DFT results

Ba2WS4Cl2 in C2; r2SCAN+rVV10; M_tot per f.u.: 0.00 μB